{"formula": "orthorhombic BaFeO4Sr", "sg": "Cmcm, no. 63", "xc": "r2SCAN+U", "elastic constant (C44) [GPa]": 48.7, "elastic constant (C55) [GPa]": 56.9, "elastic constant (C66) [GPa]": 48.3}
{"formula": "orthorhombic Al3Ba2Ge", "sg": "Pmm2, no. 25", "xc": "DFT (r2SCAN)", "elastic constant (C11) [GPa]": 99.3, "elastic constant (C12) [GPa]": 17.4, "elastic constant (C13) [GPa]": 25.1, "elastic constant (C22) [GPa]": 72.7, "elastic constant (C23) [GPa]": 15.9, "elastic constant (C33) [GPa]": 106}
{"formula": "tetragonal In2IrNi", "sg": "P4/mmm, no. 123", "xc": "DFT (r2SCAN)", "elastic constant (C11) [GPa]": 238, "elastic constant (C12) [GPa]": 114, "elastic constant (C13) [GPa]": 146, "elastic constant (C33) [GPa]": 185, "elastic constant (C44) [GPa]": 79.1, "elastic constant (C66) [GPa]": 72.1}
{"formula": "double perovskite LiNd2O6Os", "xc": "DFT (r2SCAN)", "elastic constant (C44) [GPa]": 88.1, "elastic constant (C55) [GPa]": 69.4, "elastic constant (C66) [GPa]": 61.0, "elastic constant (C15) [GPa]": 4.9, "elastic constant (C25) [GPa]": -3.9, "elastic constant (C35) [GPa]": -2.2}
{"formula": "orthorhombic Al4AuPdSr2", "sg": "Amm2, no. 38", "xc": "DFT (r2SCAN)", "elastic constant (C11) [GPa]": 111, "elastic constant (C12) [GPa]": 48.2, "elastic constant (C13) [GPa]": 26.2, "elastic constant (C22) [GPa]": 142, "elastic constant (C23) [GPa]": 28.0, "elastic constant (C33) [GPa]": 79.5}
{"formula": "monoclinic HfLa2P4Sc", "sg": "P2/m, no. 10", "xc": "DFT (r2SCAN)", "elastic constant (C46) [GPa]": 22.6}
{"formula": "cubic Al7Cu16Dy6", "sg": "Fm-3m, no. 225", "xc": "DFT (r2SCAN)", "elastic constant (C11) [GPa]": 186, "elastic constant (C12) [GPa]": 63.6, "elastic constant (C44) [GPa]": 60.4}
{"formula": "triclinic C28H22N2O18Sm2", "sg": "P-1, no. 2", "xc": "r2SCAN+rVV10", "elastic constant (C11) [GPa]": 58.4, "elastic constant (C12) [GPa]": 27.4, "elastic constant (C13) [GPa]": 24.8, "elastic constant (C22) [GPa]": 44.7, "elastic constant (C23) [GPa]": 22.7, "elastic constant (C33) [GPa]": 75.6}
{"formula": "monoclinic BiCdISe2", "sg": "C2/m, no. 12", "xc": "r2SCAN+rVV10", "elastic constant (C44) [GPa]": 16.0, "elastic constant (C55) [GPa]": 19.0, "elastic constant (C66) [GPa]": 25.7, "elastic constant (C15) [GPa]": 3.2, "elastic constant (C25) [GPa]": 3.5, "elastic constant (C35) [GPa]": -2.7}
{"formula": "monoclinic PdSbSi", "sg": "P21/c, no. 14", "xc": "DFT (r2SCAN)", "elastic constant (C11) [GPa]": 136, "elastic constant (C12) [GPa]": 50.0, "elastic constant (C13) [GPa]": 99.0, "elastic constant (C22) [GPa]": 250, "elastic constant (C23) [GPa]": 74.7, "elastic constant (C33) [GPa]": 192}
{"formula": "orthorhombic AlPrPt", "sg": "Pnma, no. 62", "xc": "DFT (r2SCAN)", "elastic constant (C11) [GPa]": 152, "elastic constant (C12) [GPa]": 77.2, "elastic constant (C13) [GPa]": 91.4, "elastic constant (C22) [GPa]": 140, "elastic constant (C23) [GPa]": 100, "elastic constant (C33) [GPa]": 124}
{"formula": "monoclinic GaLa3Si", "sg": "P21/m, no. 11", "xc": "DFT (r2SCAN)", "elastic constant (C46) [GPa]": -0.7}
{"formula": "orthorhombic Ag5Al6Y3", "sg": "Immm, no. 71", "xc": "DFT (r2SCAN)", "elastic constant (C44) [GPa]": 52.9, "elastic constant (C55) [GPa]": 43.1, "elastic constant (C66) [GPa]": 61.3}
{"formula": "tetragonal AlSr2Zn7", "sg": "P-4m2, no. 115", "xc": "DFT (r2SCAN)", "elastic constant (C11) [GPa]": 100, "elastic constant (C12) [GPa]": 19.8, "elastic constant (C13) [GPa]": 48.7, "elastic constant (C33) [GPa]": 78.8, "elastic constant (C44) [GPa]": 35.8, "elastic constant (C66) [GPa]": 23.6}
{"formula": "monoclinic AgGaSSe", "sg": "Cc, no. 9", "xc": "DFT (r2SCAN)", "elastic constant (C44) [GPa]": 23.5, "elastic constant (C55) [GPa]": 23.6, "elastic constant (C66) [GPa]": 14.0, "elastic constant (C15) [GPa]": -6.1, "elastic constant (C25) [GPa]": 1.1, "elastic constant (C35) [GPa]": -3.6}
{"formula": "triclinic Cr2NiO24P6Ti3", "sg": "P1, no. 1", "xc": "r2SCAN+U", "elastic constant (C45) [GPa]": 1.4, "elastic constant (C46) [GPa]": 3.1, "elastic constant (C56) [GPa]": 1.8}
{"formula": "monoclinic PrTaO4 (praseodymium orthotantalate)", "sg": "P21/c, no. 14", "xc": "DFT (r2SCAN)", "elastic constant (C44) [GPa]": 117, "elastic constant (C55) [GPa]": 55.2, "elastic constant (C66) [GPa]": 8.6, "elastic constant (C15) [GPa]": 3.1, "elastic constant (C25) [GPa]": 13.0, "elastic constant (C35) [GPa]": -16.1}
{"formula": "orthorhombic Ba2Cu3NaO6", "sg": "Fmmm, no. 69", "xc": "DFT (r2SCAN)", "elastic constant (C44) [GPa]": 31.3, "elastic constant (C55) [GPa]": 26.8, "elastic constant (C66) [GPa]": 29.2}
{"formula": "monoclinic AcC2LiO6", "sg": "C2/c, no. 15", "xc": "DFT (r2SCAN)", "elastic constant (C44) [GPa]": 43.2, "elastic constant (C55) [GPa]": 43.5, "elastic constant (C66) [GPa]": 47.4, "elastic constant (C15) [GPa]": 19.6, "elastic constant (C25) [GPa]": 7.5, "elastic constant (C35) [GPa]": 18.6}
{"formula": "MgCoSn2", "sg": "Cmcm", "xc": "DFT (r2SCAN)", "elastic constant (C11) [GPa]": 126, "elastic constant (C12) [GPa]": 58.3, "elastic constant (C13) [GPa]": 74.0, "elastic constant (C22) [GPa]": 152, "elastic constant (C23) [GPa]": 56.5, "elastic constant (C33) [GPa]": 137}
{"formula": "triclinic FeMn2O6Sn", "sg": "P1, no. 1", "xc": "r2SCAN+U", "elastic constant (C11) [GPa]": 300, "elastic constant (C12) [GPa]": 154, "elastic constant (C13) [GPa]": 123, "elastic constant (C22) [GPa]": 283, "elastic constant (C23) [GPa]": 123, "elastic constant (C33) [GPa]": 265}
{"formula": "orthorhombic Co4Hf3Sc", "sg": "Pmmm, no. 47", "xc": "DFT (r2SCAN)", "elastic constant (C44) [GPa]": 86.6, "elastic constant (C55) [GPa]": 80.1, "elastic constant (C66) [GPa]": 79.5}
{"formula": "triclinic VBr3 (vanadium(III) bromide)", "sg": "P-1, no. 2", "xc": "r2SCAN+U+rVV10", "elastic constant (C11) [GPa]": 53.0, "elastic constant (C12) [GPa]": 15.9, "elastic constant (C13) [GPa]": 4.8, "elastic constant (C22) [GPa]": 52.3, "elastic constant (C23) [GPa]": 5.8, "elastic constant (C33) [GPa]": 25.3}
{"formula": "monoclinic AlAs2LiO7", "sg": "C2, no. 5", "xc": "DFT (r2SCAN)", "elastic constant (C11) [GPa]": 192, "elastic constant (C12) [GPa]": 67.0, "elastic constant (C13) [GPa]": 92.1, "elastic constant (C22) [GPa]": 191, "elastic constant (C23) [GPa]": 77.4, "elastic constant (C33) [GPa]": 251}